When V_O in amorphous Ga2O3 (avg. over sites) is calculated with hybrid DFT (HSE06) (remark: this method missed its lab check; a learned potential made the glass; only 2 of 6 sites gave a value), the vertical level above valence band (charge -1 to -2) is 4.87 eV and the vertical level below conduction band (charge -1 to -2) is -1.04 eV.

We ran hybrid DFT (HSE06) on Ru_Hf in amorphous Hf2Si2N2O5 (avg. over sites) (remark: this method missed its lab check in oxides; a learned potential made the glass) and found that its vertical level above valence band (charge +1 to 0) is 1.71 eV, its vertical level below conduction band (charge +1 to 0) is 2.69 eV, its vertical level above valence band (charge 0 to -1) is 2.78 eV, its vertical level below conduction band (charge 0 to -1) is 1.61 eV, its vertical level above valence band (charge -1 to 0) is 0.91 eV and its vertical level below conduction band (charge -1 to 0) is 3.47 eV.

We ran hybrid DFT (HSE06) on N_i in amorphous SiO2 (avg. over sites) (remark: this method missed its lab check; a learned potential made the glass; HSE06 spreads holes too much in silica) and found that its vertical level above valence band (charge -1 to 0) is 2.48 eV, its vertical level below conduction band (charge -1 to 0) is 5.01 eV, its vertical level above valence band (charge -2 to -1) is 3.18 eV and its vertical level below conduction band (charge -2 to -1) is 4.32 eV.

We ran hybrid DFT (HSE06) on H on O's site in amorphous Al2SiO5 (mean over sites) (remark: this method missed its lab check; a learned potential made the glass; HSE06 spreads holes too much in silica) and found that its vertical level above valence band (charge 0 to +1) is 2.23 eV and its vertical level below conduction band (charge 0 to +1) is 3.50 eV.

When C_O in amorphous HfO2 (avg. over sites) is calculated with hybrid DFT (HSE06) (remark: this method missed its lab check; a learned potential made the glass; only 3 of 6 sites gave a value), the vertical level above valence band (charge +2 to +1) is 4.33 eV and the vertical level below conduction band (charge +2 to +1) is 1.26 eV.

When C_Y in amorphous Y2O3 (avg. over sites) is calculated with hybrid DFT (HSE06) (remark: this method missed its lab check; a learned potential made the glass), the vertical level above valence band (charge 0 to +1) is 1.10 eV, the vertical level below conduction band (charge 0 to +1) is 4.05 eV, the vertical level above valence band (charge -1 to 0) is 0.40 eV and the vertical level below conduction band (charge -1 to 0) is 4.76 eV.